First-principles data

r²SCAN run on La3Mg3Ni2 (C2/m) finished: imaginary part of the interband dielectric function at 3 eV = 10, imaginary part of the interband dielectric function at 5 eV = 5.1
r²SCAN run on LaRh2GaSn (P4/nmm) finished: imaginary part of the interband dielectric function at 3 eV = 9.2, imaginary part of the interband dielectric function at 5 eV = 5.7
r²SCAN run on Pd₈Si₂P (C2/m, monoclinic) finished: imaginary part of the interband dielectric function at 0.5 eV = 40, imaginary part of the interband dielectric function at 0.75 eV = 27, imaginary part of the interband dielectric function at 1 eV = 24, imaginary part of the interband dielectric function at 1.25 eV = 22, imaginary part of the interband dielectric function at 1.5 eV = 21, imaginary part of the interband dielectric function at 2 eV = 19
r²SCAN run on Y₂MgRh₄Si₃ (P4̄m2, tetragonal) finished: imaginary part of the interband dielectric function at 0.5 eV = 69, imaginary part of the interband dielectric function at 0.75 eV = 44, imaginary part of the interband dielectric function at 1 eV = 33, imaginary part of the interband dielectric function at 1.25 eV = 26, imaginary part of the interband dielectric function at 1.5 eV = 20, imaginary part of the interband dielectric function at 2 eV = 16
r²SCAN+rVV10 run on Ba₃SiBr₂ (Immm, orthorhombic) finished: imaginary part of the interband dielectric function at 0.5 eV = 7.1, imaginary part of the interband dielectric function at 0.75 eV = 6.3, imaginary part of the interband dielectric function at 1 eV = 6.2, imaginary part of the interband dielectric function at 1.25 eV = 5.9, imaginary part of the interband dielectric function at 1.5 eV = 6.4, imaginary part of the interband dielectric function at 2 eV = 4.5
r²SCAN run on MgPd₅Ga (P4/mmm, tetragonal) finished: imaginary part of the interband dielectric function at 3 eV = 10, imaginary part of the interband dielectric function at 5 eV = 4.6
r²SCAN run on AgSe₂ (Pnnm, orthorhombic) finished: imaginary part of the interband dielectric function at 0.5 eV = 13, imaginary part of the interband dielectric function at 0.75 eV = 13, imaginary part of the interband dielectric function at 1 eV = 6.8, imaginary part of the interband dielectric function at 1.25 eV = 3.4, imaginary part of the interband dielectric function at 1.5 eV = 2.6, imaginary part of the interband dielectric function at 2 eV = 2.4
r²SCAN run on NiCuAs₂ (P3̄m1, trigonal) finished: imaginary part of the interband dielectric function at 0.5 eV = 40, imaginary part of the interband dielectric function at 0.75 eV = 39, imaginary part of the interband dielectric function at 1 eV = 44, imaginary part of the interband dielectric function at 1.25 eV = 50, imaginary part of the interband dielectric function at 1.5 eV = 44, imaginary part of the interband dielectric function at 2 eV = 21
r²SCAN run on Mg2CuN (Cmcm) finished: imaginary part of the interband dielectric function at 3 eV = 7.5, imaginary part of the interband dielectric function at 5 eV = 3.9
r²SCAN run on Sc₃AgO (Pm3̄m, cubic) finished: imaginary part of the interband dielectric function at 0.5 eV = 34, imaginary part of the interband dielectric function at 0.75 eV = 26, imaginary part of the interband dielectric function at 1 eV = 20, imaginary part of the interband dielectric function at 1.25 eV = 19, imaginary part of the interband dielectric function at 1.5 eV = 24, imaginary part of the interband dielectric function at 2 eV = 16
r²SCAN run on Sr₂PdGa₄Ge₃ (P4̄m2, tetragonal) finished: imaginary part of the interband dielectric function at 3 eV = 15, imaginary part of the interband dielectric function at 5 eV = 7.3
r²SCAN run on La5Sn3As (P63/mcm) finished: imaginary part of the interband dielectric function at 3 eV = 11, imaginary part of the interband dielectric function at 5 eV = 9.2
r²SCAN run on LaIrSiN (P4/nmm, tetragonal) finished: imaginary part of the interband dielectric function at 3 eV = 10, imaginary part of the interband dielectric function at 5 eV = 8.0
r²SCAN run on Sr₂Pt₇Al₁₂ (P6̄, hexagonal) finished: imaginary part of the interband dielectric function at 0.5 eV = 65, imaginary part of the interband dielectric function at 0.75 eV = 45, imaginary part of the interband dielectric function at 1 eV = 43, imaginary part of the interband dielectric function at 1.25 eV = 33, imaginary part of the interband dielectric function at 1.5 eV = 23, imaginary part of the interband dielectric function at 2 eV = 18
r²SCAN run on Ta2C (Pbcn) finished: imaginary part of the interband dielectric function at 0.5 eV = 56, imaginary part of the interband dielectric function at 0.75 eV = 41, imaginary part of the interband dielectric function at 1 eV = 35, imaginary part of the interband dielectric function at 1.25 eV = 32, imaginary part of the interband dielectric function at 1.5 eV = 27, imaginary part of the interband dielectric function at 2 eV = 20
r²SCAN run on ScMgPd (I4mm, tetragonal) finished: imaginary part of the interband dielectric function at 3 eV = 7.8, imaginary part of the interband dielectric function at 5 eV = 7.5